Computed values

1. IrO2 [P42/mnm], +3% uniaxial strain along [001], other dimensions held: r²SCAN resistivity times mean free path, ρλ (along c) 15.45 10⁻¹⁶ Ω m², energy relative to the unstrained cell 19.32 meV/atom, uniaxial stress, positive in tension 18.96 GPa
2. K4BN2Cl [Pm, monoclinic]: r²SCAN formation energy -0.96 eV/atom
3. Cu4CdZnSn2S8 [P-42m, tetragonal], zinc antisite on the copper site (ZnCu), at the allowed chemical potentials that minimize its formation energy: r²SCAN with HSE06 band edges formation energy with Fermi level at valence band top (charge +1) -0.25 eV, formation energy with Fermi level at valence band top (charge 0) 0.87 eV, formation energy with Fermi level at valence band top (charge -1) 2.42 eV
4. Y4C3 [I-43d, cubic]: r²SCAN (remark: signs depend on the cell's orientation) piezoelectric stress coefficient (e14) 3.11 C/m²
5. La2AgInSe5 [Pnma]: r²SCAN+rVV10 nearest neighbours (Ag–Se) 2.57 Å, nearest neighbours (In–Se) 2.65 Å, nearest neighbours (La–Se) 3.05 Å
6. ZrCoBi(110)/SiC(110) (F-43m) interface: r²SCAN+rVV10 work of separation 3.02 J/m², shortest distance across 2.01 Å, interface dipole -1.40 eV
7. K3BiCd2O6 [C2/m, monoclinic]: r²SCAN+SOC valence spin splitting 0.00 meV, valence spin splitting coefficient α 0.00 eV Å, conduction spin splitting 0.00 meV, conduction spin splitting coefficient α 0.00 eV Å
8. Hf4Fe4Ge7 [I4/mmm]: r²SCAN electrons per atom (filled shells, Hf 5d) 3.2, band centre from the Fermi level (filled shells, Hf 5d) -2.78 eV, electrons per atom (filled shells, Fe 3d) 6.9, band centre from the Fermi level (filled shells, Fe 3d) -2.55 eV, electrons per atom (filled shells, Ge 4s) 1.4, band centre from the Fermi level (filled shells, Ge 4s) -9.35 eV
9. K2Co(HPO3)2·2H2O [C2/m, monoclinic]: r²SCAN+U nearest neighbours (H–O) 0.98 Å, nearest neighbours (H–P) 1.42 Å, nearest neighbours (P–O) 1.53 Å, nearest neighbours (Co–O) 2.08 Å, nearest neighbours (K–O) 2.72 Å
10. Ra2LaPaO6 [C2/m, monoclinic]: r²SCAN+SOC valence spin splitting 0.00 meV, valence spin splitting coefficient α 0.00 eV Å, conduction spin splitting 0.00 meV, conduction spin splitting coefficient α 0.00 eV Å
11. Fm-3m ScSb(100) on Pnma Sb2Se3(101), fit 2: r²SCAN+rVV10 with HSE06 band edges (remark: this method failed a lab check: a barrier's change between two metals on one substrate) electron barrier 0.195 eV, hole barrier 1.15 eV
12. BaSrRh4Sn2 [P-6m2]: r²SCAN interband ε2 (3 eV) 10, interband ε2 (5 eV) 3.0